First-principles data

r2SCAN+rVV10 run on MoO3 (Pm) finished: lowest optical phonon frequency = 63 cm-1, ω_max(Γ) with LO–TO splitting = 1078 cm-1